Simulation summary

formula, space group, case, theory, result
orthorhombic WTaGe, "Ima2, orthorhombic", spin-orbit: if heavy, "Eliashberg theory (on r2SCAN's linear response, with PBEsol's spin-orbit correction)", "ξ_clean (r²SCAN, incl. spin-orbit coupling correction, if any) 79 nm; r2SCAN pairing gap variation over the Fermi surface, with spin-orbit correction if any 31 %; λ⟨ω²⟩ (r2SCAN, with any SOC correction) 155 meV²"
tetragonal WVTa, "P4/nmm, tetragonal", spin-orbit: if heavy, "Eliashberg theory (on r2SCAN's linear response, with PBEsol's spin-orbit correction)", "ξ_clean (r²SCAN, incl. spin-orbit coupling correction, if any) 91 nm; r2SCAN pairing gap variation over the Fermi surface, with spin-orbit correction if any 56 %; product λ⟨ω²⟩ of EPC constant and mean square phonon frequency 275.7 meV²"